First-principles data

compound, space group, functional, result
Pr2Th3, R-3m, rev-vdW-DF2, "unit cell volume (hexagonal axes, 15 atoms) 489.5 Å³"
K3GaO3, C2/m, r2SCAN, unit cell volume (Z = 4) 495.6 Å³; volume per atom 17.70 Å³
CuPt-ordered Ga2PAs, R3m, PBE, "unit cell volume (hexagonal axes, 12 atoms) 266.9 Å³"
beta-BeO, -, PBEsol, conventional cell volume (8 atoms) 57.27 Å³
PbCdSnTe3, P3m1, r2SCAN, unit cell volume (6 atoms) 190.3 Å³
SrCaMgPAs, Cmc21, PET-OMAD-S+D3(BJ) (machine-learned potential), unit cell volume 478.7 Å³; number of atoms in the cell 20; volume per atom 23.93 Å³
Sc2Nb2InC3, P6_3/mmc, PBEsol, conventional cell volume 225.4 Å³; number of formula units Z 2
Ta6Al7, R-3m, EAM (force field), "cell volume (hexagonal axes, Z = 3) 682.7 Å³"
Ba2Sc2O5, Pbam, r2SCAN, unit cell volume (Z = 2) 281.7 Å³
MoWO4F4, C2/m, rev-vdW-DF2, volume of the unit cell (40 atoms) 520.6 Å³
AgCuHgSnTe4, I-4, r²SCAN+rVV10, volume of the conventional unit cell 503.0 Å³; number of formula units Z 2
Th3Sb2F6, P-62m, r²SCAN+rVV10, unit cell volume 215.8 Å³; number of atoms in the cell 11